r2SCAN+rVV10, for the best-conducting or the mean polarisation predicts that La3Mg2N4 (R-3m) has an interband onset energy (interband ε₂ = 1, best-conducting or average polarisation) of 0.90 eV and a lowest plasmon excitation energy (polarization-averaged or polarized along the best-conducting direction) of 1.59 eV.